{"compound": "Nb9O21(PO4)", "space_group": "I-4, no. 82", "system": "missing oxygen atom (VO), site 8g at 0.18 0.78 0.02, in the growth that favours it most", "method": "r²SCAN with HSE06 band edges", "remark": "further charges may be stable; By its imaginary polar vibration the perfect crystal would distort at 0 K, and these numbers are for the undistorted form", "defect formation energy of the +2 charge state for EF at the valence band edge [eV]": -5.56, "defect formation energy of the +1 charge state for EF at the valence band edge [eV]": -1.88, "defect formation energy of the 0 charge state for EF at the valence band edge [eV]": 1.81}